Calculated properties

formula	symmetry	case	functional	double donor level (2+/+) above E_v [eV]	donor level (+/0) above E_v [eV]	acceptor ionization energy (0/−) [eV]
β-Si3N4	P63/m	nearest-neighbor C_N–O_i pair	r²SCAN	-0.07	0.58	0.84